* Ta2Mn3Al (No. 194): r2SCAN meta-GGA shear modulus 122 GPa, Young's modulus 282 GPa, Poisson ratio 0.16, density 10.7 g/cm³, hydrostatic bulk modulus 137 GPa, universal anisotropy index 0.02
* TiPtZn2 (No. 216): r2SCAN meta-GGA mean Bader charge (Ti) 1.44 e, mean Bader charge (Pt) -1.68 e, mean Bader charge (Zn) 0.12 e